Simulation summary

When RhRu3 in P-6m2 is calculated with PBEsol, the orientation-averaged ρλ product is 5.455 10⁻¹⁶ Ω m², the bulk resistivity × MFP, basal plane is 4.873 10⁻¹⁶ Ω m², the (ρλ)_c is 7.166 10⁻¹⁶ Ω m², the ν (Hill average) is 0.263, the polycrystalline P-wave velocity is 6.800 km s⁻¹ and the transverse sound velocity v_t of the polycrystalline aggregate is 3.856 km s⁻¹. We ran r2SCAN on NbW3 in P4/mmm and found that its orientation-averaged ρλ product is 9.788 10⁻¹⁶ Ω m², its bulk resistivity × MFP, basal plane is 9.919 10⁻¹⁶ Ω m², its (ρλ)_c is 9.535 10⁻¹⁶ Ω m², its ν (Hill average) is 0.305, its polycrystalline P-wave velocity is 5.238 km s⁻¹ and its transverse sound velocity v_t of the polycrystalline aggregate is 2.773 km s⁻¹. When AlNbRu2 in P4/mmm is calculated with PBEsol, the orientation-averaged ρλ product is 19.87 10⁻¹⁶ Ω m², the bulk resistivity × MFP, basal plane is 15.82 10⁻¹⁶ Ω m², the (ρλ)_c is 40.73 10⁻¹⁶ Ω m², the ν (Hill average) is 0.289, the polycrystalline P-wave velocity is 6.519 km s⁻¹ and the transverse sound velocity v_t of the polycrystalline aggregate is 3.552 km s⁻¹. We ran PBEsol on AlCuIrRu in P3m1 and found that its orientation-averaged ρλ product is 10.12 10⁻¹⁶ Ω m², its bulk resistivity × MFP, basal plane is 9.412 10⁻¹⁶ Ω m², its (ρλ)_c is 11.93 10⁻¹⁶ Ω m², its ν (Hill average) is 0.290, its polycrystalline P-wave velocity is 5.578 km s⁻¹ and its transverse sound velocity v_t of the polycrystalline aggregate is 3.032 km s⁻¹.